DFT results

We ran r2SCAN+rVV10 on orthorhombic VBa3As3O (Pnma) and found that its net magnetic moment is 0.00 μB per formula unit.
When trigonal AsO (arsenic monoxide) (P3m1) is calculated with r2SCAN, the net moment is 0.00 μB/formula unit.